Simulation summary

CaMg5Ag2 (Immm) was studied in r²SCAN+D3(BJ)-ATM, where its volume of the conventional unit cell equals 360.1 Å³, its number of formula units Z equals 2 and its volume per atom equals 22.51 Å³.
Within r²SCAN+SOC, cubic platinum zinc antimonide (Pt$_6$ZnSb) (Fm-3m) is found to have a volume of the conventional unit cell (32 atoms) of 500.1 Å³.
tetragonal Mn$_2$AuZn intermetallic (P4/mmm) was studied in GGA-PBEsol, where its volume of the conventional unit cell (4 atoms) equals 57.68 Å³.
tetragonal lead iron nitride (Pb$_2$FeN$_2$) (I4/mmm) was studied in MACE-MPA-0 (machine-learned potential) (remark: not the ground state), where its volume of the conventional unit cell equals 174.2 Å³, its number of atoms in the cell equals 10 and its volume per atom equals 17.42 Å³.
Within r2SCAN meta-GGA, monoclinic sodium nickel cobalt oxide (Na$_2$NiCoO$_4$) (C2/c) is found to have a volume of the conventional unit cell (32 atoms) of 299.5 Å³.
Within r2SCAN meta-GGA, Sr2InRuO6 (P21/c) is found to have a volume of the conventional unit cell of 260.6 Å³ and a number of atoms in the cell of 20.
FeIn2S4 (Fd-3m) was studied in GGA-PBEsol, where its volume of the conventional unit cell (Z = 8) equals 1158 Å³.
Within r²SCAN+rVV10, hauerite (manganese disulfide) (Pa-3) is found to have a volume of the conventional unit cell of 218.6 Å³ and a number of atoms in the cell of 12.
orthorhombic iron gallium boride (Fe$_2$GaB$_2$) (Cmmm) was studied in r2SCAN meta-GGA, where its volume of the conventional unit cell (10 atoms) equals 91.40 Å³ and its volume per atom equals 9.140 Å³.
monoclinic Ba$_4$Pb$_2$Bi$_5$ intermetallic (P2/m) was studied in PET-OMat-S (machine-learned potential), where its volume of the conventional unit cell (11 atoms) equals 440.4 Å³.
AgGa6Al12 (R-3) was studied in r2SCAN meta-GGA, where its volume of the conventional unit cell (hexagonal axes, 57 atoms) equals 994.6 Å³.
Within r²SCAN+U, cubic potassium niobium tungsten oxide (KNbWO$_6$) (F-43m) is found to have a volume of the conventional unit cell of 475.2 Å³ and a number of atoms in the cell of 36.
monoclinic Ti$_6$In$_6$P$_2$N (C2/m) was studied in GGA-PBEsol, where its volume of the conventional unit cell equals 554.6 Å³, its number of formula units Z equals 2 and its volume per atom equals 18.49 Å³.
α-magnesium sulfate was studied in r²SCAN+U+rVV10, where its volume of the conventional unit cell (Z = 4) equals 260.2 Å³.
Within r²SCAN+rVV10, monoclinic sodium thallium cerium selenide (Na$_3$TlCe$_2$Se$_6$) (C2/m) is found to have a volume of the conventional unit cell (Z = 2) of 636.5 Å³.
Within PET-MAD-S 1.6 (machine-learned potential), cubic germanium monosulfide (Fm-3m) is found to have a volume of the conventional unit cell (Z = 4) of 159.1 Å³ and a volume per atom of 19.89 Å³.
Within rigid-ion Morse (force field), orthorhombic strontium zirconium tin oxide (Sr$_2$ZrSnO$_6$) (Pmm2) (remark: doubtful) is found to have a volume of the conventional unit cell (10 atoms) of 139.6 Å³.
Within PW91, V3InO6 (R3) is found to have a volume of the conventional unit cell (hexagonal axes, Z = 3) of 676.0 Å³.
monoclinic Sr$_2$Sn$_2$SeS$_3$ (Cm) was studied in GGA-PBEsol, where its volume of the conventional unit cell (16 atoms) equals 422.6 Å³ and its volume per atom equals 26.41 Å³.
Within rSCAN, trigonal copper dialuminide (CuAl$_2$) (P-3m1) is found to have a volume of the conventional unit cell (3 atoms) of 43.00 Å³.
orthorhombic calcium manganese platinum silicide (Ca$_2$MnPtSi) (Cmcm) was studied in r2SCAN meta-GGA, where its volume of the conventional unit cell (20 atoms) equals 431.6 Å³ and its volume per atom equals 21.58 Å³.
ferroelectric strontium bismuth niobate was studied in HSE06 hybrid DFT, where its volume of the conventional unit cell (56 atoms) equals 782.3 Å³.
orthorhombic potassium barium vanadium oxide (KBa$_3$V$_4$O$_{12}$) (Pmmm) was studied in PBE+U, where its volume of the conventional unit cell equals 248.8 Å³ and its number of formula units Z equals 1.
rhombohedral scandium nickel iron oxide (Sc$_2$NiFeO$_6$) (R3) was studied in PET-OMat-S (machine-learned potential), where its volume of the conventional unit cell (hexagonal axes, 30 atoms) equals 329.8 Å³.